DFT results

According to SevenNet-0+D3(BJ) (machine-learned potential), ScAlO3 (space group R3c) has a cell volume V (hexagonal axes) of 295.2 Å³, a number of atoms in the cell of 30 and a volume per atom of 9.841 Å³.
At the r2SCAN+D3(BJ)-ATM+SOC level, C<sub>5</sub>H<sub>5</sub>BrIN (space group P2<sub>1</sub>/m) shows a unit cell volume (26 atoms) of 378.8 Å³ and a volume per atom of 14.57 Å³.
According to PBE, In2GaAlO6 (space group R3) has a unit cell volume (hexagonal axes) of 329.9 Å³, a number of formula units Z of 3 and a volume per atom of 11.00 Å³.
According to PBEsol, Be1 P3 Sb1 Si2 Zn1 (space group P1) has a conventional cell volume of 154.4 Å³ and a number of atoms in the cell of 8.
At the r2SCAN+rVV10 level, Bi2 Pt1 Sr4 (space group I-42d) shows a unit-cell volume of 950.9 Å³ and a number of formula units Z of 4.
At the r2SCAN level, Mg2 Sm2 Zn15 (space group R-3m) shows a volume of the unit cell (hexagonal axes, 57 atoms) of 926.8 Å³.
According to r2SCAN+U, Ba3 Ni2 O5 (space group Immm) has a cell volume V (20 atoms) of 314.4 Å³.
At the r2SCAN level, As8 Cu3 Nd4 (space group P-42m) shows a conventional cell volume of 315.2 Å³ and a number of atoms in the cell of 15.
According to r2SCAN, Li2Pd3B (space group P4132) has a unit cell volume (24 atoms) of 310.6 Å³.
According to r2SCAN, F6 Tb1 Y1 (space group P321) has a cell volume V (Z = 3) of 276.2 Å³.
According to r2SCAN, Mn2IrGa (space group P4/mmm) has a conventional cell volume (4 atoms) of 56.00 Å³ and a volume per atom of 14.00 Å³.
According to rVV10, S5 Se1 W2 Zr1 (space group Cm) has a volume of the conventional unit cell of 373.0 Å³ and a number of atoms in the cell of 18.
At the PBEsol level, Ga2B5As2Sb5 (space group R3m) shows a volume of the conventional unit cell (hexagonal axes, 42 atoms) of 807.5 Å³ and a volume per atom of 19.23 Å³.
At the OFR2 level, Bi2 Cd1 S4 (space group C2/m) shows a cell volume V of 678.2 Å³ and a number of formula units Z of 4.
According to Stillinger-Weber (force field), Hg1 S2 Zn1 (space group Pna2<sub>1</sub>) has a cell volume of 357.0 Å³, a number of formula units Z of 4 and a volume per atom of 22.31 Å³.
According to Stillinger-Weber (force field), Cd2 Hg1 S3 (space group Cmc2<sub>1</sub>) has a conventional cell volume (24 atoms) of 598.4 Å³.
At the r2SCAN level, In2 Zr1 (space group Cmmm) shows a volume of the conventional unit cell of 266.2 Å³ and a number of formula units Z of 4.
According to optB86b-vdW, ordered In<sub>0.25</sub>Ga<sub>0.5</sub>Al<sub>0.25</sub>P (space group P-4m2) has a cell volume V (8 atoms) of 174.5 Å³ and a volume per atom of 21.81 Å³.
At the r2SCAN level, Al1 Pd6 (space group R-3) shows a unit cell volume (hexagonal axes) of 309.2 Å³ and a number of formula units Z of 3.
At the r2SCAN+rVV10 level, Ba2MnHfTe5 (space group Cmc21) shows a cell volume V of 1230 Å³ and a number of atoms in the cell of 36.
According to SevenNet-0 (machine-learned potential), As2 Au1 Ba1 Ni1 (space group I-4m2) (remark: doubtful: it relaxed to a cell whose proportions differ from the given one's by over 8%) has a unit cell volume of 225.1 Å³ and a number of atoms in the cell of 10.
According to PW91, LiAgBa2F6 (space group Fm-3m) has a volume of the unit cell (Z = 4) of 620.1 Å³ and a volume per atom of 15.50 Å³.
According to SCAN, Ta6As5P (space group P-62m) has a cell volume of 201.2 Å³, a number of atoms in the cell of 12 and a volume per atom of 16.77 Å³.
At the r2SCAN level, NaCrF3 (space group Pnma) shows a unit cell volume of 252.8 Å³, a number of atoms in the cell of 20 and a volume per atom of 12.64 Å³.